| formula | space group | functional | interband ε2 (0.5 eV) | interband ε2 (0.75 eV) | interband ε2 (1 eV) | interband ε2 (1.25 eV) | interband ε2 (1.5 eV) | interband ε2 (2 eV) |
|---|---|---|---|---|---|---|---|---|
| Ba₃ScTe₅ | P6₃/mcm, #193 | r²SCAN+rVV10 | 1.0 | 0.54 | 1.4 | 1.9 | 0.97 | 1.6 |